DFT results

* In2TeS5 [P1], holes: r²SCAN + SOC thermopower at room temperature for a doping level of 1e+18 cm⁻³ 716 uV/K, thermopower at room temperature for a doping level of 1e+19 cm⁻³ 517 uV/K, thermopower at room temperature for a doping level of 1e+20 cm⁻³ 321 uV/K, thermopower at room temperature for a doping level of 1e+21 cm⁻³ 132 uV/K
* CuPd(110) on a MgO(110) substrate: r²SCAN+rVV10 interfacial distance 2.16 Å
* AuCu3F8 [P-1, No. 2]: r²SCAN shifted to the HSE06 gap n(0) 1.73, clamped-ion dielectric permittivity ε(∞) 3.00, real part of the complex refractive index at 589 nm 1.82, optical birefringence (λ → ∞) 0.240, refractive-index anisotropy at 589 nm 0.321, Abbe number 8.0
* TlMo6S8 [R-3]: r2SCAN V/N 19.6 Å³ per atom